Y4Si3 (I-43d); DFT (r2SCAN); energy above hull: 6 meV/atom; cohesive energy: 5.18 eV/atom; states at Fermi level: 0.07 per eV per atom; unenhanced Sommerfeld coefficient: 1.12 mJ/(mol K²); density: 4.30 g/cm³
Cs2AcCo2O6 (R-3m); r²SCAN+U; energy above hull: 136 meV/atom; states at Fermi level: 0.40 per eV per atom; unenhanced Sommerfeld coefficient: 10.3 mJ/(mol K²); density: 5.13 g/cm³; formation energy with spin-orbit coupling: -1.785 eV/atom
HfZr2PdNi3As4 (Pm); PBEsol+DMFT; electronic heat capacity coefficient γ: 4.28 mJ/(mol K²)
Ti2Ni2GaSb (I-42d); DFT (r2SCAN); vibrational entropy (50 K): 8.4 J/(mol K); vibrational entropy (100 K): 42.0 J/(mol K); vibrational entropy (200 K): 113.4 J/(mol K); vibrational entropy (298 K): 165.6 J/(mol K); vibrational entropy (600 K): 265.2 J/(mol K); vibrational entropy (1000 K): 340.8 J/(mol K)
ZnNb2Se6 (C2/m); PBEsol+DMFT; electronic heat capacity coefficient γ: 4.338 mJ/(mol K²)
RbHfF5 (Cmce); DFT (r2SCAN); vibrational entropy (50 K): 25.2 J/(mol K); vibrational entropy (100 K): 66.5 J/(mol K); vibrational entropy (200 K): 140.0 J/(mol K); vibrational entropy (298 K): 196.0 J/(mol K); vibrational entropy (600 K): 307.3 J/(mol K); vibrational entropy (1000 K): 394.1 J/(mol K)
Tl2GeS3 (P-1); r²SCAN+rVV10; isochoric heat capacity (50 K): 70.8 J/(mol K); isochoric heat capacity (100 K): 102.0 J/(mol K); isochoric heat capacity (200 K): 129.6 J/(mol K); isochoric heat capacity (298 K): 139.2 J/(mol K); isochoric heat capacity (600 K): 147.0 J/(mol K); isochoric heat capacity (1000 K): 148.8 J/(mol K)
Be8SnTe10 (P222_1); r²SCAN+rVV10, harmonic, at constant volume; harmonic heat capacity at 298 K by r2SCAN: 405 J/(mol K)
Sr5As2OSe (Cmc2_1); r²SCAN+rVV10; isochoric heat capacity (50 K): 90.9 J/(mol K); isochoric heat capacity (100 K): 162.0 J/(mol K); isochoric heat capacity (200 K): 202.5 J/(mol K); isochoric heat capacity (298 K): 213.3 J/(mol K); isochoric heat capacity (600 K): 221.4 J/(mol K); isochoric heat capacity (1000 K): 223.2 J/(mol K)
BaSrAuGa (Amm2); DFT (r2SCAN); energy above hull: 74 meV/atom; cohesive energy: 3.10 eV/atom; states at Fermi level: 0.78 per eV per atom; unenhanced Sommerfeld coefficient: 7.32 mJ/(mol K²); density: 6.27 g/cm³; formation energy with spin-orbit coupling: -0.592 eV/atom
Ni2PtCu3 (R-3m); DFT (r2SCAN); energy above hull: 64 meV/atom; cohesive energy: 4.49 eV/atom; states at Fermi level: 0.69 per eV per atom; unenhanced Sommerfeld coefficient: 9.72 mJ/(mol K²); density: 11.7 g/cm³; formation energy with spin-orbit coupling: -0.038 eV/atom
TiNbO4 (Pmma), (100) surface, 5.8 Å film; PBEsol+DMFT; electronic heat capacity coefficient γ: 9.480 mJ/(mol K²)